Within HSE06 hybrid DFT, F6NiRbSc in Imma, No. 74 is found to have a calculated minimum direct energy gap of 6.11 eV.
Within r²SCAN+rVV10 with HSE06 band edges, SrZnF4 (101) contacted by PdHg (101) (remark: this method failed a lab check: a barrier's change between two metals on one substrate) is found to have a Schottky barrier Φn of 3.01 eV and a Schottky barrier Φp of 4.65 eV.
AlKS4Si in I-4, No. 82 was studied in r²SCAN+rVV10, where its distance to the convex hull equals 108 meV/atom, its cohesion energy equals 4.25 eV per atom and its calculated density equals 2.07 g/cm^3.
Ni3Pd4 in C2/m, No. 12 was studied in r2SCAN meta-GGA, where its Ni 3d PDOS at EF (states/eV/Ni atom) equals 1.24 and its Pd 4d PDOS at EF (states/eV/Pd atom) equals 0.66.
Cu3Ga2InTe6 in Cm, No. 8 was studied in PET-OMAD-S (machine-learned potential), where its transverse wave speed cT in a polycrystalline solid equals 1.781 km/s and its ΘD (elastic) equals 196.1 K.
As2CoFeNa in I-4m2, No. 119 was studied in r2SCAN meta-GGA, where its first-neighbor distance r(Co–As) equals 2.36 Å, its first-neighbor distance r(Fe–As) equals 2.36 Å and its first-neighbor distance r(Na–As) equals 3.23 Å.
Within r2SCAN meta-GGA, KLuS2 in R-3m, No. 166 is found to have a ΔHf of -2.14 eV per atom.
Within r2SCAN meta-GGA, Mg2RuGa3 in P63/mmc is found to have a shear modulus of elasticity of 45 GPa and a modulus of elasticity in tension of 117 GPa.